Simulation summary

r²SCAN shifted to the HSE06 gap predicts that Cl2F4K2Se (#139) has an index of refraction at 589 nm for light polarized perpendicular to the c-axis of 1.68 and an index of refraction for c-polarized light (589 nm) of 2.26.
PBEsol+D3 predicts that Ca2CdO5Sr2 (#8) (remark: doubtful: it includes the strain energy of another functional's geometry) has a mixing energy relative to CdSr4O5 and CdCa4O5 in the C2/m structure of 17.60 meV/atom.
r²SCAN with HSE06 band edges gives the Vac_O defect in Bi10Mo3O24 (#5) (Wyck. 4c, x/a = 0.11, y/b = 0.76, z/c = 0.42) (remark: further charges may be stable) an unpaired electron count at charge +2 of 0.00, an unpaired electron count at charge +1 of 1, an unpaired electron count at charge 0 of 0.00 and an unpaired electron count at charge -1 of 1.
r²SCAN+rVV10 predicts that Cs2TaI4Cl2 (C2/m) has an occupied Cl 3p band center relative to the valence band maximum of -4.37 eV.
r²SCAN+U+rVV10 predicts that Tl2Ni(H2P2O7)2·2H2O (#2) has a largest phonon frequency in the Brillouin zone of 3436 1/cm, a maximum ωLO(Γ) of 3436 1/cm, an arithmetic mean of the phonon frequencies of 766 1/cm, a Debye temperature from the mean lattice vibrational frequency of 1469 K, a largest phonon band gap of 855 1/cm and a zero-point energy of 142.4 meV/atom.
r2SCAN predicts that InPd3Zr2 (#164) has a real part ε1 of the complex permittivity for 633 nm light of -0.71 and an imaginary part of the dielectric constant at a wavelength of 633 nm of 12.
PBEsol predicts that Bi2CaLi4 (#166) (with the lattice vectors of Li4CaSb2) (remark: without LO-TO splitting) has a highest-frequency Γ mode without LO–TO splitting of 411 1/cm.
r2SCAN predicts that K4OBrI (I4mm) has a volume of 33 A^3/atom.
r2SCAN gives O11P4Sn (#14) a mean Bader effective charge QB of Sn of 1.68 e, a mean Bader effective charge QB of P of 3.87 e and a mean Bader effective charge QB of O of -1.56 e.
r2SCAN gives Mg3MoN4 (#31) a static dielectric constant of 10.
r²SCAN+U gives Cs2Ni2Mo3O12 (P213) a separation of the two highest valence bands in the VBM spin channel of 0.00 eV.
r2SCAN predicts that CrInMnS4 (#74) has a compression modulus of 79 GPa.
r2SCAN gives Ir4MgTi3 (#166) a heat of formation of -0.9 eV per atom.
PBEsol predicts that As2O6Ra (#162) has a compression modulus of 112 GPa.
r2SCAN gives Ag4Zn (#62) a mass per unit volume of 9.93 g/cc, a formation energy ΔEcp relative to the most competing phases of 15 meV/atom, an atomisation energy per atom of 2.60 eV per atom and a DOS at the Fermi level of 0.25 per eV per atom.
r2SCAN gives B3Ti2Zr2 (#12) a volume of 15 A^3/atom.